{"compound": "HgKSb", "space_group": "P63mc", "method": "DFT-r2SCAN", "unit cell volume (Z = 2) [Å³]": 238.0, "volume per atom [Å³]": 39.66}
{"compound": "Zn4SSeTe2", "space_group": "P3m1", "method": "PET-MAD-S 1.6 (machine-learned potential)", "unit cell volume [Å³]": 198.2, "number of atoms in the cell": 8}
{"compound": "Ti3HfC4", "space_group": "Cmmm", "method": "GFN1-xTB (tight binding)", "volume of the unit cell (16 atoms) [Å³]": 165.5}
{"compound": "CdCl2", "space_group": "Pnnm", "method": "DFT-r2SCAN", "volume of the conventional unit cell (Z = 2) [Å³]": 149.6}
{"compound": "NaLiZnSe2", "space_group": "C2/m", "method": "DFT-PBEsol", "conventional cell volume [Å³]": 434.9, "number of formula units Z": 4}
{"compound": "Cs2O", "space_group": "P-3m1", "method": "r²SCAN+rVV10", "unit cell volume (Z = 1) [Å³]": 97.20}
{"compound": "AlGa5In2N8", "space_group": "P3m1", "method": "PET-MAD-S 1.6 (machine-learned potential)", "unit-cell volume [Å³]": 196.2, "number of formula units Z": 1}
{"compound": "NiPdIn4", "space_group": "P4/mmm", "method": "DFT-r2SCAN", "volume of the unit cell (6 atoms) [Å³]": 123.9, "volume per atom [Å³]": 20.66}